Calculated properties

[DFT-r2SCAN] triclinic Ba1 F6 Ru1 (P-1, No. 2): other spins edge below the valence band top = 0.72 eV, other spins edge above the conduction band bottom = 1.87 eV
[DFT-r2SCAN] YBiO3 (Pnma): strongest infrared line = 328 cm-1, strongest infrared line's intensity = 1048 km/mol, total infrared intensity = 5064 km/mol, highest polar longitudinal frequency = 610 cm-1
[DFT-r2SCAN] NaBiCd2F8 (I4/mmm): hole mass (in the ab plane) = 2.7 m_e, hole mass (along c) = 33 m_e
[DFT (LDA)] BiInO3 (Pnma): calculated band gap = 2.4 eV